First-principles data

r2SCAN predicts that Ti27CuP16 (Cm) has an energy above hull of 7 meV/atom, a cohesive energy of 5.40 eV/atom, a states at Fermi level of 0.61 per eV per atom, an unenhanced Sommerfeld coefficient of 63.4 mJ/(mol K²) and a density of 4.74 g/cm³.
r2SCAN+rVV10 gives Cs3Pu2ZrSe6 (C2/m) an energy above hull of 28 meV/atom, a cohesive energy of 4.40 eV/atom, a states at Fermi level of 0.51 per eV per atom, an unenhanced Sommerfeld coefficient of 14.5 mJ/(mol K²), a density of 6.29 g/cm³ and a formation energy with spin-orbit coupling of -1.718 eV/atom.
r2SCAN gives Ba2Ag7Zn (P-4m2) an energy above hull of 51 meV/atom, a cohesive energy of 2.72 eV/atom, a states at Fermi level of 0.35 per eV per atom, an unenhanced Sommerfeld coefficient of 8.3 mJ/(mol K²) and a density of 7.36 g/cm³.
r2SCAN gives Ag2HgGeO4 (Fmm2) an energy above hull of 72 meV/atom, a cohesive energy of 3.46 eV/atom, a states at Fermi level of 0.04 per eV per atom, an unenhanced Sommerfeld coefficient of 0.64 mJ/(mol K²), a density of 7.55 g/cm³ and a formation energy with spin-orbit coupling of -0.776 eV/atom.